Computed values

[r2SCAN with HSE06 band edges] sinoite (disilicon dinitride oxide), F substitutional on O, Δμ at the growth limit of lowest defect ΔHf (remark: further charges may be stable): defect formation energy ΔHD,q (q = +1, EF = EV) = -1.73 eV, defect formation energy ΔHD,q (q = 0, EF = EV) = 2.79 eV, defect formation energy ΔHD,q (q = -1, EF = EV) = 6.08 eV
[r2SCAN with HSE06 band edges] Cd2GeSiP4 [I-4, No. 82], missing Cd atom, 2c site at fractional coordinates (0, 0.5, 0.25), growth optimized for forming this defect (remark: further charges may be stable): defect formation energy ΔHD,q (q = +4, EF = EV) = 1.88 eV, defect formation energy ΔHD,q (q = +3, EF = EV) = 1.92 eV, defect formation energy ΔHD,q (q = +2, EF = EV) = 1.95 eV, defect formation energy ΔHD,q (q = +1, EF = EV) = 2.54 eV, defect formation energy ΔHD,q (q = 0, EF = EV) = 2.81 eV, defect formation energy ΔHD,q (q = -1, EF = EV) = 3.13 eV
[r2SCAN with HSE06 band edges] elpasolite Cs2NaScF6 [Fm-3m, No. 225], native F interstitial, Δμ at the growth limit of lowest defect ΔHf: defect formation energy ΔHD,q (q = +1, EF = EV) = 0.75 eV, defect formation energy ΔHD,q (q = 0, EF = EV) = 2.06 eV, defect formation energy ΔHD,q (q = -1, EF = EV) = 5.04 eV
[r2SCAN with HSE06 band edges] wurtz-kesterite copper zinc silicon sulfide, Al substitutional on Si, Δμ at the growth limit of lowest defect ΔHf: defect formation energy ΔHD,q (q = 0, EF = EV) = 1.18 eV, defect formation energy ΔHD,q (q = -1, EF = EV) = 1.35 eV
[r2SCAN with HSE06 band edges] YZnPO [R-3m], C on P's site, in the growth that favours it most: defect formation energy ΔHD,q (q = 0, EF = EV) = 2.42 eV, defect formation energy ΔHD,q (q = -1, EF = EV) = 2.45 eV
[r2SCAN with HSE06 band edges] wurtzite-stannite CZTS, missing Zn atom, Δμ at the growth limit of lowest defect ΔHf (remark: further charges may be stable): defect formation energy ΔHD,q (q = 0, EF = EV) = 2.18 eV, defect formation energy ΔHD,q (q = -2, EF = EV) = 2.48 eV
[r2SCAN with HSE06 band edges] KNa2P3O9 [P-1, No. 2], H interstitial, Δμ at the growth limit of lowest defect ΔHf: defect formation energy ΔHD,q (q = +1, EF = EV) = -1.96 eV, defect formation energy ΔHD,q (q = -1, EF = EV) = 5.96 eV
[r2SCAN with HSE06 band edges] ScAlCO [P63mc, No. 186], Mg substitutional on Al, Δμ at the growth limit of lowest defect ΔHf (remark: further charges may be stable): defect formation energy ΔHD,q (q = 0, EF = EV) = 2.02 eV, defect formation energy ΔHD,q (q = -1, EF = EV) = 2.31 eV
[r2SCAN+rVV10 with HSE06 band edges] strontium gallium aluminum selenide (Sr2GaAlSe5) [Cmc21, No. 36], N substitutional on Se, at (0, 0.31, 0.29) on Wyckoff site 4a, growth optimized to form this defect: defect formation energy ΔHD,q (q = +3, EF = EV) = 2.35 eV, defect formation energy ΔHD,q (q = +2, EF = EV) = 2.14 eV, defect formation energy ΔHD,q (q = +1, EF = EV) = 2.19 eV, defect formation energy ΔHD,q (q = 0, EF = EV) = 2.85 eV, defect formation energy ΔHD,q (q = -1, EF = EV) = 3.75 eV
[r2SCAN+rVV10 with HSE06 band edges] strontium indium phosphide (Sr3In2P4) [Pnnm, No. 58], Mg substitutional on In, Δμ at the growth limit of lowest defect ΔHf (remark: further charges may be stable): defect formation energy ΔHD,q (q = 0, EF = EV) = 1.02 eV, defect formation energy ΔHD,q (q = -1, EF = EV) = 1.12 eV
[r2SCAN+rVV10 with HSE06 band edges] cesium potassium zirconium sulfide (CsKZrS3) [C2/c, No. 15], missing Zr atom, Δμ at the growth limit of lowest defect ΔHf (remark: further charges may be stable): defect formation energy ΔHD,q (q = +4, EF = EV) = 0.15 eV, defect formation energy ΔHD,q (q = +3, EF = EV) = -0.30 eV, defect formation energy ΔHD,q (q = +2, EF = EV) = -0.65 eV, defect formation energy ΔHD,q (q = +1, EF = EV) = 0.81 eV, defect formation energy ΔHD,q (q = 0, EF = EV) = 1.53 eV, defect formation energy ΔHD,q (q = -1, EF = EV) = 3.82 eV
[r2SCAN+rVV10 with HSE06 band edges] rock-salt barium sulfide, Y substitutional on Ba, Δμ at the growth limit of lowest defect ΔHf: defect formation energy ΔHD,q (q = +1, EF = EV) = -2.56 eV, defect formation energy ΔHD,q (q = 0, EF = EV) = 0.52 eV
[r2SCAN with HSE06 band edges] Mg2Si2As3P [C2, No. 5], Al substitutional on Mg, Δμ at the growth limit of lowest defect ΔHf: defect formation energy ΔHD,q (q = +1, EF = EV) = -0.50 eV, defect formation energy ΔHD,q (q = 0, EF = EV) = 1.30 eV, defect formation energy ΔHD,q (q = -1, EF = EV) = 3.71 eV
[r2SCAN with HSE06 band edges] Sr3P6O6N8 [P-3, No. 147], S substitutional on N, Wyckoff 6g, x = 0.03, y = 0.33, z = 0.39, equilibrium with the decomposition phases (remark: further charges may be stable): defect formation energy ΔHD,q (q = +1, EF = EV) = 0.39 eV, defect formation energy ΔHD,q (q = 0, EF = EV) = 4.14 eV, defect formation energy ΔHD,q (q = -1, EF = EV) = 7.75 eV, defect formation energy ΔHD,q (q = -2, EF = EV) = 11.76 eV, defect formation energy ΔHD,q (q = -3, EF = EV) = 16.82 eV
[r2SCAN with HSE06 band edges] lithium holmium antimonide (Li3HoSb2) [P-3m1, No. 164], Ho-on-Li antisite, at (0, 0, 0) on Wyckoff site 1a, growth optimized to form this defect (remark: further charges may be stable): defect formation energy ΔHD,q (q = +2, EF = EV) = 0.53 eV, defect formation energy ΔHD,q (q = +1, EF = EV) = 0.64 eV, defect formation energy ΔHD,q (q = 0, EF = EV) = 0.77 eV
[r2SCAN+rVV10 with HSE06 band edges] InSiTe3 [C2/m, No. 12], As substitutional on Te, 8j site at (0.24, 0.17, 0.74), most favorable growth conditions for the defect: defect formation energy ΔHD,q (q = +1, EF = EV) = 1.01 eV, defect formation energy ΔHD,q (q = 0, EF = EV) = 1.35 eV, defect formation energy ΔHD,q (q = -1, EF = EV) = 1.40 eV
[r2SCAN with HSE06 band edges] monoclinic Bi2Te2O5(TeO3)2, Fe substitutional on Te, 4e position (0.04, 0.16, 0.25), grown under conditions most conducive to this defect (remark: further charges may be stable): defect formation energy ΔHD,q (q = -1, EF = EV) = 3.73 eV
[r2SCAN with HSE06 band edges] calcium fluoride [Pnma, No. 62], Cu interstitial, Δμ at the growth limit of lowest defect ΔHf (remark: further charges may be stable): defect formation energy ΔHD,q (q = +2, EF = EV) = -4.43 eV, defect formation energy ΔHD,q (q = +1, EF = EV) = -0.90 eV, defect formation energy ΔHD,q (q = 0, EF = EV) = 6.88 eV, defect formation energy ΔHD,q (q = -1, EF = EV) = 13.13 eV
[r2SCAN with HSE06 band edges] cristobalite-type boron arsenate [I-4, No. 82], As-on-B antisite, Δμ at the growth limit of lowest defect ΔHf (remark: further charges may be stable): defect formation energy ΔHD,q (q = +2, EF = EV) = -3.93 eV, defect formation energy ΔHD,q (q = +1, EF = EV) = -0.96 eV, defect formation energy ΔHD,q (q = 0, EF = EV) = 2.10 eV
[r2SCAN with HSE06 band edges] barium palladium sulfide (BaPd2S4) [P21/m, No. 11], H interstitial, Δμ at the growth limit of lowest defect ΔHf (remark: further charges may be stable): defect formation energy ΔHD,q (q = +1, EF = EV) = 0.21 eV, defect formation energy ΔHD,q (q = 0, EF = EV) = 1.50 eV, defect formation energy ΔHD,q (q = -1, EF = EV) = 2.75 eV
[r2SCAN with HSE06 band edges] calcium zinc nitride (Ca2ZnN2) [I4/mmm, No. 139], Mn substitutional on Zn, Δμ at the growth limit of lowest defect ΔHf (remark: further charges may be stable): defect formation energy ΔHD,q (q = -1, EF = EV) = 1.99 eV, defect formation energy ΔHD,q (q = -2, EF = EV) = 4.05 eV
[r2SCAN with HSE06 band edges] anosovite-type tantalum(V) nitride, F substitutional on N, Wyckoff site 8f, x = 0, y = 0.05, z = 0.12, chemical potentials fixed by the decomposition phases (remark: further charges may be stable): defect formation energy ΔHD,q (q = +2, EF = EV) = -3.42 eV, defect formation energy ΔHD,q (q = +1, EF = EV) = -1.20 eV, defect formation energy ΔHD,q (q = 0, EF = EV) = 1.04 eV
[r2SCAN with HSE06 band edges] tetragonal zinc fluoride, Al substitutional on Zn, Δμ at the growth limit of lowest defect ΔHf: defect formation energy ΔHD,q (q = +1, EF = EV) = -4.37 eV, defect formation energy ΔHD,q (q = 0, EF = EV) = 1.68 eV
[r2SCAN with HSE06 band edges] GaAlN2 [Pmc21], Si on Ga's site, in the growth that favours it most: defect formation energy ΔHD,q (q = +1, EF = EV) = -2.51 eV, defect formation energy ΔHD,q (q = 0, EF = EV) = 1.82 eV
[r2SCAN with HSE06 band edges] beta-calcium nitride, Si substitutional on N, Δμ at the growth limit of lowest defect ΔHf: defect formation energy ΔHD,q (q = +3, EF = EV) = 3.90 eV, defect formation energy ΔHD,q (q = +2, EF = EV) = 4.42 eV, defect formation energy ΔHD,q (q = 0, EF = EV) = 5.48 eV, defect formation energy ΔHD,q (q = -1, EF = EV) = 6.67 eV
[r2SCAN with HSE06 band edges] MgHgS2 [P3m1], Li on Hg's site, in the growth that favours it most: defect formation energy ΔHD,q (q = +1, EF = EV) = 0.27 eV, defect formation energy ΔHD,q (q = -1, EF = EV) = 1.10 eV
[r2SCAN with HSE06 band edges] aluminum selenide [Cc, No. 9], missing Se atom, at (0.36, 0.41, 0.12) on Wyckoff site 4a, growth optimized to form this defect (remark: further charges may be stable): defect formation energy ΔHD,q (q = +2, EF = EV) = -0.18 eV, defect formation energy ΔHD,q (q = +1, EF = EV) = 1.28 eV, defect formation energy ΔHD,q (q = 0, EF = EV) = 1.47 eV
[r2SCAN with HSE06 band edges] InGeO3 [P-31m, No. 162], missing O atom, Δμ at the growth limit of lowest defect ΔHf: defect formation energy ΔHD,q (q = +2, EF = EV) = -1.06 eV, defect formation energy ΔHD,q (q = +1, EF = EV) = 0.02 eV, defect formation energy ΔHD,q (q = 0, EF = EV) = 1.26 eV
[r2SCAN+rVV10 with HSE06 band edges] Ca6Bi2AsP [P21/c, No. 14], Pr substitutional on Ca, 4e position (0.25, 0.69, 0.05), grown under conditions most conducive to this defect (remark: further charges may be stable): defect formation energy ΔHD,q (q = +1, EF = EV) = -0.11 eV, defect formation energy ΔHD,q (q = -1, EF = EV) = 2.89 eV
[r2SCAN with HSE06 band edges] Cu3PSe4 [I-42m], interstitial H, in the growth that favours it most: defect formation energy ΔHD,q (q = +1, EF = EV) = 1.25 eV, defect formation energy ΔHD,q (q = -1, EF = EV) = 2.18 eV
[r2SCAN with HSE06 band edges] Be2GeSiAs4 [I-4, No. 82], missing As atom, Δμ at the growth limit of lowest defect ΔHf: defect formation energy ΔHD,q (q = +1, EF = EV) = 2.28 eV, defect formation energy ΔHD,q (q = 0, EF = EV) = 2.58 eV, defect formation energy ΔHD,q (q = -1, EF = EV) = 3.47 eV
[r2SCAN with HSE06 band edges] Ca2Ge [Fm-3m], Ga on Ge's site, in the growth that favours it most: defect formation energy ΔHD,q (q = +2, EF = EV) = 0.11 eV, defect formation energy ΔHD,q (q = +1, EF = EV) = 0.06 eV, defect formation energy ΔHD,q (q = 0, EF = EV) = 0.59 eV, defect formation energy ΔHD,q (q = -1, EF = EV) = 1.52 eV